{"formula": "GeNi2Pt2Si", "sg": "#99", "xc": "PBEsol+DMFT", "electronic specific heat coefficient Cel/T [mJ/(mol K²)]": 1.710}
{"formula": "Y4P3S", "sg": "I4/mmm", "xc": "DFT (r2SCAN)", "formation energy relative to the convex hull [meV atom⁻¹]": 0.0, "cohesive energy (E_coh) [eV atom⁻¹]": 5.74, "DOS at the Fermi level [per eV per atom]": 0.20, "bare Sommerfeld coefficient [mJ/(mol K²)]": 3.76, "crystallographic density Dx [g/cm^3]": 4.45}
{"formula": "Ag2HgSI2", "sg": "Cmc21", "xc": "r2SCAN+rVV10", "S_vib(50 K) [J/(mol K)]": 88.2, "S_vib(100 K) [J/(mol K)]": 162.0, "S_vib(200 K) [J/(mol K)]": 252.6, "S_vib(298 K) [J/(mol K)]": 309.6, "S_vib(600 K) [J/(mol K)]": 412.2, "S_vib(1000 K) [J/(mol K)]": 488.4}
{"formula": "CuPtSi", "sg": "#216", "xc": "DFT (r2SCAN)", "formation energy relative to the convex hull [meV atom⁻¹]": 58, "cohesive energy (E_coh) [eV atom⁻¹]": 5.15, "DOS at the Fermi level [per eV per atom]": 0.40, "bare Sommerfeld coefficient [mJ/(mol K²)]": 2.82, "crystallographic density Dx [g/cm^3]": 10.87, "spin-orbit-corrected formation energy per atom [eV atom⁻¹]": -0.386}
{"formula": "AgMg4Sc5", "sg": "#123", "xc": "DFT (r2SCAN)", "formation energy relative to the convex hull [meV atom⁻¹]": 5, "cohesive energy (E_coh) [eV atom⁻¹]": 3.07, "DOS at the Fermi level [per eV per atom]": 0.83, "bare Sommerfeld coefficient [mJ/(mol K²)]": 19.5, "crystallographic density Dx [g/cm^3]": 3.17}
{"formula": "C2LaLiO6", "sg": "#15", "xc": "DFT (r2SCAN)", "constant-volume heat capacity at 50 K [J/(mol K)]": 26, "constant-volume heat capacity at 100 K [J/(mol K)]": 73, "constant-volume heat capacity at 200 K [J/(mol K)]": 124, "constant-volume heat capacity at 298 K [J/(mol K)]": 154, "constant-volume heat capacity at 600 K [J/(mol K)]": 205, "constant-volume heat capacity at 1000 K [J/(mol K)]": 230}
{"formula": "Ba3Pt2Sn4", "sg": "C2/m", "xc": "DFT (r2SCAN)", "formation energy relative to the convex hull [meV atom⁻¹]": 45, "cohesive energy (E_coh) [eV atom⁻¹]": 4.22, "DOS at the Fermi level [per eV per atom]": 0.56, "bare Sommerfeld coefficient [mJ/(mol K²)]": 11.88, "crystallographic density Dx [g/cm^3]": 7.62, "spin-orbit-corrected formation energy per atom [eV atom⁻¹]": -0.815}
{"formula": "Nb3Se4", "sg": "P63/m", "xc": "DFT (r2SCAN)", "Cp(300 K) [J/(mol K)]": 166.6, "mass-specific heat capacity at 300 K [kJ/(kg K)]": 0.280, "molar electronic heat capacity Ce [J/(mol K)]": 2.1}
{"formula": "CoNiP2Ti4", "sg": "#6", "xc": "DFT (r2SCAN)", "formation energy relative to the convex hull [meV atom⁻¹]": 73, "cohesive energy (E_coh) [eV atom⁻¹]": 5.27, "DOS at the Fermi level [per eV per atom]": 0.61, "bare Sommerfeld coefficient [mJ/(mol K²)]": 11.52, "crystallographic density Dx [g/cm^3]": 5.57}
{"formula": "LiUO3", "sg": "R3c", "xc": "r2SCAN+U", "constant-volume heat capacity at 50 K [J/(mol K)]": 19.0, "constant-volume heat capacity at 100 K [J/(mol K)]": 44.5, "constant-volume heat capacity at 200 K [J/(mol K)]": 82.5, "constant-volume heat capacity at 298 K [J/(mol K)]": 100.5, "constant-volume heat capacity at 600 K [J/(mol K)]": 117.5, "constant-volume heat capacity at 1000 K [J/(mol K)]": 122.0}
{"formula": "CuMnNbS4", "sg": "#74", "xc": "DFT (r2SCAN)", "formation energy relative to the convex hull [meV atom⁻¹]": 41, "cohesive energy (E_coh) [eV atom⁻¹]": 4.55, "DOS at the Fermi level [per eV per atom]": 0.36, "bare Sommerfeld coefficient [mJ/(mol K²)]": 5.88, "crystallographic density Dx [g/cm^3]": 4.37}
{"formula": "Ba3Sn4Zn2", "sg": "#12", "xc": "DFT (r2SCAN)", "formation energy relative to the convex hull [meV atom⁻¹]": 0.0, "cohesive energy (E_coh) [eV atom⁻¹]": 3.12, "DOS at the Fermi level [per eV per atom]": 0.24, "bare Sommerfeld coefficient [mJ/(mol K²)]": 5.13, "crystallographic density Dx [g/cm^3]": 5.71, "spin-orbit-corrected formation energy per atom [eV atom⁻¹]": -0.666}
{"formula": "CoIn2Sc3", "sg": "#123", "case": "at 5 GPa", "xc": "PBEsol+DMFT", "electronic specific heat coefficient Cel/T [mJ/(mol K²)]": 13.590}
{"formula": "As4HfSc2Y", "sg": "#10", "xc": "DFT (r2SCAN)", "formation energy relative to the convex hull [meV atom⁻¹]": 21, "cohesive energy (E_coh) [eV atom⁻¹]": 5.28, "DOS at the Fermi level [per eV per atom]": 0.22, "bare Sommerfeld coefficient [mJ/(mol K²)]": 4.16, "crystallographic density Dx [g/cm^3]": 6.44, "spin-orbit-corrected formation energy per atom [eV atom⁻¹]": -1.530}
{"formula": "alpha-ZrSi", "sg": "Pnma", "xc": "DFT (r2SCAN)", "constant-volume heat capacity at 50 K [J/(mol K)]": 5.6, "constant-volume heat capacity at 100 K [J/(mol K)]": 20.6, "constant-volume heat capacity at 200 K [J/(mol K)]": 37.6, "constant-volume heat capacity at 298 K [J/(mol K)]": 43.6, "constant-volume heat capacity at 600 K [J/(mol K)]": 48.2, "constant-volume heat capacity at 1000 K [J/(mol K)]": 49.2}
{"formula": "chalcopyrite As2BeSi", "xc": "DFT (PBEsol)", "lowest Γ-point phonon frequency excluding acoustic modes (imaginary reported as negative) [cm-1]": 114.9, "average linear thermal expansion coefficient at 300 K [10⁻⁶/K]": 4.688, "average Grüneisen parameter at 300 K": 0.641, "Cp (300 K) [J/(mol K)]": 81.84, "S at 298.15 K [J/(mol K)]": 93.00}